LiVO2(TeO3) in No. 19, Sb replacing Te (Sb_Te) / DD-RSH-CAM / (+/-) defect level above the top of the valence band: 2.61 eV / (+/-) defect level below the bottom of the conduction band: 2.63 eV
h-BN, -0.5% strain applied along the [11-20] axis / r2SCAN+rVV10 / E_strained − E_unstrained: 0.654 meV per atom / σ_uniaxial (tensile > 0): -4.490 GPa
MnPd8As2 in No. 8 / r2SCAN meta-GGA / mean Bader atomic volume of manganese: 11.8 Å3 / mean Bader atomic volume of palladium: 16.2 Å3 / mean Bader atomic volume of arsenic: 14.2 Å3
tetragonal Nb5Ge3, neutral vacant Ge site (Va_Ge), Wyck. 8h, x/a = 0.37, y/b = 0.87, z/c = 0, Ge-rich chemical potentials / r2SCAN meta-GGA / E_f: 2.31 eV
alpha-AlH3, hole transport / r2SCAN with spin–orbit coupling / max. power factor/τ (T = 300 K): 60 ×10¹⁰ W/(m K² s) / max. power factor/τ (T = 600 K): 100 ×10¹⁰ W/(m K² s) / max. power factor/τ (T = 900 K): 120 ×10¹⁰ W/(m K² s)
TiMnRhSi in F-43m / MACE-MPA-0 (machine-learned potential) (remark: without LO-TO splitting) / highest Γ-point phonon frequency: 322 cm-1
Pd5Ni4 in No. 71, Cu replacing Ni (Cu_Ni), 8.33% Cu doping / DFT (PBEsol) / electronic density of states near the Fermi level (within about 0.4 eV): 1.450 states/eV per atom / spin polarization ratio near the Fermi energy: -54.34 % / total spin magnetic moment of the cell: 13.21 Bohr magnetons / highest spin magnetic moment among all atomic sites: 0.865 Bohr magnetons
a-Zr0.9Ba0.1O1.9 on a 4H-SiC substrate / r2SCAN with hybrid band edges (remark: a learned potential made the glass) / ΔEv (barrier for holes from 4H-SiC into Zr0.9Ba0.1O1.9): 1.984 eV
ZnCr2Te4 in No. 227, 300 K / r2SCAN+rVV10 / wavenumber below which modes carry 50% of the heat in a polycrystal with 100 nm grains: 51 cm-1 / wavenumber below which modes carry 90% of the heat in a polycrystal with 100 nm grains: 95 cm-1
La2Ru in No. 62 / r2SCAN meta-GGA / electronic density of states at the Fermi level N(EF): 0.44 per eV per atom
MnSeO3 in P21/c / r2SCAN+U / stiffness matrix element C46: 4.9 GPa
Ba3V2O8 in No. 166 / AM05 (remark: doubtful: it includes the strain energy of another functional's geometry) / heat of formation: -2.99 eV/atom